DFT results

VW3Mo6 (P21/m) / r2SCAN meta-GGA / E above hull 5 meV per atom / atomization energy per atom 6.28 eV/atom / D(E_F) 0.49 per eV per atom / γ_band 11.7 mJ/(mol K²) / ρ 12.64 g/cm³ / SOC-corrected formation energy -0.042 eV/atom
RuCo3Ag (R3m), at 2 GPa / PBEsol+DMFT / electronic heat capacity coefficient 56.25 mJ/(mol K²)
Ga2AlP2N (Cm) / r2SCAN meta-GGA / lowest zone-centre optic mode frequency (negative when imaginary) 122.8 cm-1 / linear CTE α_avg (300 K) 4.995 ppm/°C / Grüneisen coefficient at a temperature of 300 K 0.826 / C_P(T = 300 K) 121.44 J/(mol K) / standard entropy at 298.15 K 127.86 J/(mol K)
MnSi2 (P6422) / PBEsol+DMFT / electronic heat capacity coefficient 12.759 mJ/(mol K²)
Ba2AuS (Pmmn) / r2SCAN+rVV10 / E above hull 101 meV per atom / atomization energy per atom 4.34 eV/atom / D(E_F) 0.51 per eV per atom / γ_band 4.84 mJ/(mol K²) / ρ 6.10 g/cm³ / SOC-corrected formation energy -1.492 eV/atom
HfTaVO6 (P4_2nm) / r2SCAN+U / vibrational entropy S_vib at T = 50 K 10.8 J/(mol K) / vibrational entropy S_vib at T = 100 K 41.4 J/(mol K) / vibrational entropy S_vib at T = 200 K 110.7 J/(mol K) / vibrational entropy S_vib at T = 298 K 171.9 J/(mol K) / vibrational entropy S_vib at T = 600 K 306.0 J/(mol K) / vibrational entropy S_vib at T = 1000 K 414.9 J/(mol K)
CaLa8Ir4 (C2/m) / r2SCAN meta-GGA / E above hull 8 meV per atom / atomization energy per atom 5.39 eV/atom / D(E_F) 0.78 per eV per atom / γ_band 23.9 mJ/(mol K²) / ρ 6.97 g/cm³ / SOC-corrected formation energy -0.598 eV/atom
La4GeBi2Se (P2/m) / r2SCAN+rVV10 / E above hull 29 meV per atom / atomization energy per atom 5.06 eV/atom / D(E_F) 0.13 per eV per atom / γ_band 2.40 mJ/(mol K²) / ρ 7.11 g/cm³ / SOC-corrected formation energy -1.467 eV/atom
ScFe22B6 (Fm-3m) / r2SCAN meta-GGA / E above hull 65 meV per atom / atomization energy per atom 5.09 eV/atom / D(E_F) 0.46 per eV per atom / γ_band 31.3 mJ/(mol K²) / ρ 7.20 g/cm³
NiPdIn2 (P4/mmm) / GGA-PBEsol / linear CTE α_avg (300 K) 18.88 ppm/°C / Grüneisen coefficient at a temperature of 300 K 3.107 / C_P(T = 300 K) 103.28 J/(mol K) / standard entropy at 298.15 K 170.04 J/(mol K)
CaLaAu4 (Imm2) / r2SCAN meta-GGA / E above hull 0.0 meV per atom / atomization energy per atom 4.11 eV/atom / D(E_F) 0.54 per eV per atom / γ_band 7.68 mJ/(mol K²) / ρ 11.54 g/cm³ / SOC-corrected formation energy -0.832 eV/atom
Ti2ZnN (P6_3/mmc) / r2SCAN meta-GGA / E above hull 39 meV per atom / atomization energy per atom 5.05 eV/atom / D(E_F) 0.47 per eV per atom / γ_band 4.44 mJ/(mol K²) / ρ 5.59 g/cm³
Ti4V2Al3C3 (C2/c) / r2SCAN meta-GGA / E above hull 0.0 meV per atom / atomization energy per atom 5.87 eV/atom / D(E_F) 0.45 per eV per atom / γ_band 12.6 mJ/(mol K²) / ρ 4.34 g/cm³
GdCo3Ga2 (P6/mmm) / r2SCAN meta-GGA / E above hull 81 meV per atom / atomization energy per atom 4.27 eV/atom / D(E_F) 0.66 per eV per atom / γ_band 9.24 mJ/(mol K²) / ρ 8.76 g/cm³
NaCl-type thorium monophosphide (ThP) / r2SCAN meta-GGA / E above hull 0.0 meV per atom / atomization energy per atom 6.40 eV/atom / D(E_F) 0.60 per eV per atom / γ_band 2.84 mJ/(mol K²) / ρ 8.64 g/cm³ / SOC-corrected formation energy -1.739 eV/atom; vs lab value: cohesive energy 1270 kJ/mol (heats of formation), density 8.81 g/cm³ (cubic), formation enthalpy -83.2 kcal/mol (single crystal, 298 K)
La2Pt6GaSi (Pmmn) / r2SCAN meta-GGA / E above hull 28 meV per atom / atomization energy per atom 6.03 eV/atom / D(E_F) 0.46 per eV per atom / γ_band 10.9 mJ/(mol K²) / ρ 12.88 g/cm³ / SOC-corrected formation energy -1.045 eV/atom